Calculated properties

Calculations on InTi2 (Cmcm, No. 63) ((001)-plane biaxial strain: -2.25%) with PET-OMat-S (machine-learned potential) yield a volume of 18.1 Å³/atom.
Calculations on ZrSbSe (Immm, No. 71) with DFT (r2SCAN) yield a volume of 23.6 Å³/atom.
Calculations on Zr2Y3Sb3 (P63/mcm, No. 193) with r2SCAN+rVV10 yield a volume of 25.0 Å³/atom.
With hybrid DFT (HSE06), we obtain for Sc4P3N (Pm-3m, No. 221) a volume of 17.0 Å³/atom.